First-principles data

Formula  Symmetry  Case  Theory  Remark  Calculated band-gap energy [eV]
ScPt2Ni  P4/mmm, No. 123  -  SCAN  -  0.00
CoNiHf3Si4  Cm, No. 8  -  HSE06 hybrid DFT  -  0.00
Rh3B  Imm2, No. 44  -  HSE06 hybrid DFT  -  0.00
Na2Ca3Si3O10  C2/c  -  HSE06 hybrid DFT  -  6.23
ScHf2N  P21/m, No. 11  -  r2SCAN meta-GGA  -  0.00
ordered Cs1.5Rb0.5N3Br  P4, No. 75  -  SCAN+rVV10  -  4.51
MnH2CPO6  C2/m, No. 12  -  r2SCAN+U  -  3.31
SnGe5Se5Te  P3m1, No. 156  under 1.5 GPa  B3LYP  doubtful: it relaxed to a cell whose proportions differ from the given one's by over 8%  1.28
In3GaAl2P6  P-4m2, No. 115  -  evGW@r2SCAN  -  2.28
Cu3Cr4O12  Im-3, No. 204  -  r2SCAN+U  -  0.00
Cs2LiGaAs2  Ibam, No. 72  -  HSE06 hybrid DFT  -  1.79
Tl4CdHgSi2Te8  P-42m  -  evGW0@r2SCAN  -  1.44
RbAlSi  P63/mmc  -  revPBE0  -  1.55
Sb3As5O14  P-1, No. 2  -  HSE06 hybrid DFT  -  3.43
Y2Se3  Fddd  (001) surface, 18.1 Å film  HSE06 hybrid DFT  -  2.31
Na2Mg2RuH8  Pbam  -  HSE06 hybrid DFT  -  4.21